Calculations on Ba2 Bi1 O6 Te1 (Fm3̄m) with r2SCAN yield an electronic density of states N(E_F) with SO coupling of 0.20 per eV per atom.